{"compound": "CoPd₃Si₈", "space_group": "Pm3̄m", "method": "DFT (PBEsol)", "softest optical mode frequency at q = 0 (negative if unstable) [cm-1]": 103.0}
{"compound": "C₈H₁₈N₂O₄", "space_group": "C2/m", "method": "r2SCAN+D3(BJ)", "softest optical mode frequency at q = 0 (negative if unstable) [cm-1]": -84.96}
{"compound": "Sr₂MgGe₂O₇ melilite", "system": "F_O, 4e (0.36, 0.86, 0.73)", "method": "r2SCAN with HSE06 band edges", "ZPL position for hole capture by a center of charge -1 [eV]": 3.80, "reorganisation energy λ for hole capture by a centre of charge -1 [eV]": 2.02, "emission peak energy for radiative hole capture in charge state -1 [eV]": 1.78, "spectral width of the emission at T = 300 K (h⁺ capture, initial q = -1) [eV]": 0.82}
{"compound": "PaPdGeH", "space_group": "P3m1", "method": "r2SCAN shifted to the HSE06 gap + SOC", "computed onset energy in excess of the band gap E_g [eV]": 0.14, "direct absorption edge (α = 10 μm⁻¹) [eV]": 0.56, "α at 589 nm (direct transitions only) [per μm]": 66, "maximum theoretical PV efficiency for a 0.5-micrometer-thick absorber (direct absorption only) [%]": 3.4}
{"compound": "chalcopyrite silver indium disulfide", "space_group": "I4̄2d", "method": "MS2", "lattice parameter along the a axis [Å]": 5.890, "unit-cell edge length c [Å]": 11.339, "measured": "a = 5.828, c = 11.19 Å (chalcopyrite, 298 K, low-temperature form)"}
{"compound": "LiSr₂NH₂", "space_group": "Pnma", "system": "electron transport", "method": "HSE06 + SOC", "(PF/τ)_max (300 K) [×10¹⁰ W/(m K² s)]": 10, "(PF/τ)_max (600 K) [×10¹⁰ W/(m K² s)]": 31, "(PF/τ)_max (900 K) [×10¹⁰ W/(m K² s)]": 44}
{"compound": "CeMnGe", "space_group": "P4/nmm", "method": "r2SCAN meta-GGA", "electric field gradient V_zz at Mn [×10²¹ V/m²]": -0.42, "η_Q(Mn)": 0.63, "unsigned quadrupole coupling constant (QCC) of Mn [MHz]": 3.38, "highest nuclear quadrupole resonance frequency of manganese [MHz]": 0.952, "electric field gradient V_zz at Ge [×10²¹ V/m²]": 2.76, "η_Q(Ge)": 0.00}
{"compound": "double perovskite bismuth iron chromium oxide", "method": "r2SCAN+U", "vibrational free energy at 50 K [meV atom⁻¹]": 57, "vibrational free energy at 100 K [meV atom⁻¹]": 55, "vibrational free energy at 200 K [meV atom⁻¹]": 43, "vibrational free energy at 298 K [meV atom⁻¹]": 24, "vibrational free energy at 600 K [meV atom⁻¹]": -73, "vibrational free energy at 1000 K [meV atom⁻¹]": -259}